Q: What does DFT (PBEsol) give for WMo2O6 (P42/mnm)?
A: The conventional cell volume (18 atoms) is 195.4 Å³.

Q: What does DFT (PBE) give for ordered HgSnSe0.5Te1.5 (P4/mmm)?
A: The conventional cell volume (8 atoms) is 237.2 Å³.

Task: estimate the r2SCAN+rVV10 result for C2H12N6O6S2Zn (Fdd2).
Answer: conventional cell volume 2408 Å³, number of atoms in the cell 232 and volume per atom 10.38 Å³

Q: What does PET-MAD-S 1.6 (machine-learned potential) give for CdSbS2Br (C2/m)?
A: The conventional cell volume (20 atoms) is 506.8 Å³.

Q: What does DFT (PBEsol) give for BaCaZr2O6 (P4/mmm)?
A: The conventional cell volume is 142.1 Å³, the number of formula units Z is 1 and the volume per atom is 14.21 Å³.

Task: estimate the DFT (PBEsol) result for Ba4As (Pm-3m).
Answer: conventional cell volume 266.4 Å³ and number of formula units Z 1

Task: estimate the HSE06 hybrid DFT result for Au17InAl18S36 (Amm2).
Answer: conventional cell volume 2815 Å³ and number of formula units Z 2

Task: estimate the r2SCAN meta-GGA result for Cs3AgF5 (P4/mbm).
Answer: conventional cell volume 420.3 Å³ and number of formula units Z 2

Task: estimate the DFT (PBEsol) result for scandium disilicide (P6/mmm).
Answer: conventional cell volume (Z = 1) 49.46 Å³

Q: What does r2SCAN meta-GGA give for Rb3Ta2As4O12I (R-3)?
A: The conventional cell volume (hexagonal axes, 66 atoms) is 1281 Å³.

Q: What does r2SCAN meta-GGA give for Zr4GeSi (P4/nmm)?
A: The conventional cell volume is 238.9 Å³ and the number of atoms in the cell is 12.

Task: estimate the r2SCAN meta-GGA result for ordered Hg0.6Zn0.4S (Cm).
Answer: conventional cell volume 464.5 Å³, number of atoms in the cell 20 and volume per atom 23.23 Å³